Computed values

When cubic KMgCl3 is calculated with r2SCAN with spin–orbit coupling, the r2SCAN gap with the coupling is 5.26 eV.

When Ag substituting for Au (Ag_Au) in Pd2NiAu (P4/mmm) (25% Ag doping) is calculated with DFT-LDA, the density of states within about 0.4 eV of the Fermi level is 1.207 states/eV per atom, the spin polarisation near the Fermi level is -48.23 %, the net spin moment of the cell is 5.273 μB and the largest spin moment on one atom is 0.873 μB.

We ran DFT (PBEsol) on VMnIrCo (Pmmm) and found that its density is 12.45 g/cm³, its mean distance to the nearest neighbour is 2.559 Å, its lattice constant a is 3.614 Å, its lattice constant b is 3.623 Å, its lattice constant c is 3.636 Å and its mean distance from the Co site to its 12 nearest neighbours is 2.563 Å.

When Cr2InB2 (Cmmm) (+3% uniaxial strain along [010]) is calculated with DFT (PBEsol), the density of states within about 0.2 eV of the Fermi level is 0.709 states/eV per atom, the energy relative to the unstrained cell is 5.239 meV/atom and the uniaxial stress, positive in tension is 5.131 GPa.

We ran GW (G₀W₀@r2SCAN) on rhombohedral La2CoMnO6 and found that its computed least direct gap is 2.15 eV, its computed band gap with spin-orbit coupling is 1.72 eV, its distance between the two spins' valence tops is 0.52 eV, its distance between the two spins' conduction bottoms is 0.28 eV, its quasiparticle weight at valence top is 0.63 and its quasiparticle weight at conduction bottom is 0.66.

When AgGaCr4Se8 (F-43m) (absolute temperature 600 K) is calculated with r2SCAN meta-GGA, the cubic forces at classical thermal displacements percent of harmonic is 24, the four phonon percent of heat carrying phonons scattering is 12 and the tunnelling percent of conductivity is 9.

We ran r2SCAN with HSE06 band edges on N substituting for O (N_O) in La3CoWO6S3 (P63/m) (in the growth limit that most favours this defect) (remark: further charges may be stable) and found that its formation energy with Fermi level in mid gap is 1.60 eV.

When ZrSnO4 (I-4m2) is calculated with r2SCAN meta-GGA, the energy above hull is 86 meV/atom, the cohesive energy is 6.11 eV/atom, the density is 5.39 g/cm³ and the formation energy with spin-orbit coupling is -2.716 eV/atom.

When Ca4IrPt (C2/c) is calculated with r2SCAN meta-GGA, the resistivity times mean free path along worst axis is 41.7 ×10⁻¹⁶ Ω m².

We ran r2SCAN meta-GGA on TmFe4B (P6/mmm) and found that its nearest neighbours (Fe–B) is 2.10 Å, its nearest neighbours (Fe–Fe) is 2.47 Å, its nearest neighbours (Tm–B) is 2.90 Å and its nearest neighbours (Tm–Fe) is 2.90 Å.

We ran r2SCAN meta-GGA on VMoRu2 (P4/mmm) and found that its reflectance (450 nm) is 63 %, its reflectance (550 nm) is 64 %, its reflectance (633 nm) is 65 % and its reflectance (650 nm) is 66 %.

We ran r2SCAN meta-GGA on Sc4PtGaO (Cmcm) and found that its electrons per atom (filled shells, Sc 3d) is 1.7, its band centre from the Fermi level (filled shells, Sc 3d) is -2.03 eV, its electrons per atom (filled shells, Pt 5d) is 9.0, its band centre from the Fermi level (filled shells, Pt 5d) is -3.42 eV, its electrons per atom (filled shells, Ga 4s) is 1.3 and its band centre from the Fermi level (filled shells, Ga 4s) is -6.31 eV.